Simulation summary

r²SCAN gives Cr5Rh in P4/mmm, tetragonal a plasma frequency of 3.29 eV, a rms Fermi velocity of 2.87 ×10⁵ m/s, a resistivity times mean free path of 15.3 ×10⁻¹⁶ Ω m², a lowest plasma frequency of 2.49 eV, a highest plasma frequency of 3.63 eV and a resistivity times mean free path along best axis of 12.5 ×10⁻¹⁶ Ω m².
HSE predicts that the (010) facet of Sr2Mn(PO4)(P2O7) in P21/c, monoclinic (top layer Sr (out of SrMnPO3), then O, O (out of PO3), O, PO2 (out of PO3), MnPO (out of SrMnPO) and 2 O, from the bulk band edges) has a surface electron affinity of 4.50 eV.